First-principles data

1. monoclinic NiNb$_{4}$Zr$_{4}$ (space group #12): DFT (PBEsol) ω$_{ln}$ 13.2 meV, defect-free London length λ$_{L}$ 87 nm, ξ$_{clean}$ 11 nm, superconducting gap anisotropy on the Fermi surface 21 %, twice the first moment of the Eliashberg function α²F(ω) 291 meV²
2. tetragonal Y$_{3}$Ge$_{2}$ (space group #127): DFT (PBEsol) ω$_{ln}$ 13.7 meV, defect-free London length λ$_{L}$ 94 nm, ξ$_{clean}$ 64 nm, superconducting gap anisotropy on the Fermi surface 82 %, twice the first moment of the Eliashberg function α²F(ω) 163 meV²